Simulation summary

| formula | space group | case | theory | remark | result |
|---|---|---|---|---|---|
| tetragonal BaRh2Sb2 | #129 | 121Sb Mössbauer spectrum | r²SCAN | - | mean isomer shift against InSb 1.13 mm/s |
| tetragonal Ba2HfVO6 | #139 | - | r2SCAN+U | - | highest phonon frequency 784 cm-1; mean phonon frequency 301 cm-1; Debye temperature of the mean phonon frequency 577 K; widest phonon gap 91 cm-1; zero point energy 55.9 meV/atom; isochoric specific heat at 298 K 0.341 J/(g K) |
| Ba2Mg2Sb3 | C2/m | - | r2SCAN+rVV10 | - | hole mass (along b) 0.24 m_e; hole mass (at 3° from the normal to the ab plane) 0.70 m_e; hole mass (at 3° from a) 5.0 m_e |
| a-SiO2/largely crystalline HfO2 with a layer of (B,Li)O_x, B:Li = 75:25 | - | - | r2SCAN with HSE06's opening | a learned potential made the glass | computed slab gap 4.872 eV |
| tetragonal MnCoIr6 | #123 | - | r2SCAN+SOC | - | spin magnetisation 0.07 T |
| monoclinic RhSnTe4 | #12 | - | r2SCAN+rVV10 | - | energy of formation -0.3 eV per atom |
| C9H11N3O2 | Cc | - | HSE06 | - | computed band gap 3.8 eV |
| cubic Mg3NP | #221 | - | r2SCAN+SOC | - | volume 14 Å³ per atom |
| rhombohedral GdSiO | #166 | - | r²SCAN | - | net moment 0.0 μB per atom |
| cubic Ta3Mo | #225 | - | r²SCAN | - | density 15.33 g/cm³; energy above competing phases 58 meV/atom; cohesive energy 7.44 eV/atom; states at Fermi level 1.01 per eV per atom |
| orthorhombic Li2ScTiO4 | #44 | - | r2SCAN+U | - | electron density of states mass 1.2 m_e; effective density of conduction states at 300 K 3.2e+19 per cm³; distance to the next conduction band of its spin 0.53 eV; hole mass 13 m_e; hole density of states mass 14 m_e; effective density of valence states at 300 K 1.3e+21 per cm³ |
| Cu2Au3Zn4 | C2/m | - | r²SCAN | - | reflectance (450 nm) 62 %; reflectance (550 nm) 67 %; reflectance (633 nm) 72 %; reflectance (650 nm) 74 % |